Calculated properties

* MgBe2SeS2 (Cc, #9), -2.4% [001] uniaxial strain: CHGNet 0.3.0+D3(BJ) (machine-learned potential) wavenumber of the lowest-lying optical phonon at the Brillouin zone centre (negative if imaginary) 47.89 cm-1
* LuZnPO (R-3m, #166): DFT (r2SCAN) wavenumber of the lowest-lying optical phonon at the Brillouin zone centre (negative if imaginary) 80.95 cm-1, mean high-frequency relative permittivity 7.779, mean long-wavelength refractive index 2.789
* Hf3PtS3Se5 (P3m1, #156), (0001) in-plane biaxial strain of -2%: r2SCAN+rVV10 wavenumber of the lowest-lying optical phonon at the Brillouin zone centre (negative if imaginary) 16.26 cm-1
* SrZrPd2 (P4/mmm, #123), ε_biax = -1.5% in the (001) plane, all other strains zero: DFT (PBEsol) wavenumber of the lowest-lying optical phonon at the Brillouin zone centre (negative if imaginary) 71.61 cm-1
* TiO (P-6m2): HISS+SOC wavenumber of the lowest-lying optical phonon at the Brillouin zone centre (negative if imaginary) 478.8 cm-1
* FeRu3Ga12 (Amm2, #38), (001) in-plane biaxial strain of +1.2%: PET-MAD-S 1.6 (machine-learned potential) wavenumber of the lowest-lying optical phonon at the Brillouin zone centre (negative if imaginary) 61.06 cm-1
* ordered Si0.5Ge0.125Sn0.375 (Cmm2, #35), (001) in-plane biaxial strain of +4.5%: GFN1-xTB (tight binding) wavenumber of the lowest-lying optical phonon at the Brillouin zone centre (negative if imaginary) 24.47 cm-1
* PtAgRu6 (P2/m, #10): DFT (r2SCAN) wavenumber of the lowest-lying optical phonon at the Brillouin zone centre (negative if imaginary) 66.46 cm-1
* chalcopyrite CuInS2: PET-MAD-S 1.6 (machine-learned potential) wavenumber of the lowest-lying optical phonon at the Brillouin zone centre (negative if imaginary) 62.98 cm-1
* CaNi3B (P4mm, #99), lattice parameters set to CaPt3B values: optPBE-vdW (remark: doubtful: a control may not isolate what it is meant to, or may not be quite as described) wavenumber of the lowest-lying optical phonon at the Brillouin zone centre (negative if imaginary) 99.59 cm-1
* NiCu4 (I4/m), on the lattice of PdCu4: EAM (force field) wavenumber of the lowest-lying optical phonon at the Brillouin zone centre (negative if imaginary) 129.2 cm-1
* Cr3Si (Fm-3m, #225), -0.8% [001] uniaxial strain: DFT (r2SCAN) (remark: doubtful) wavenumber of the lowest-lying optical phonon at the Brillouin zone centre (negative if imaginary) 216.1 cm-1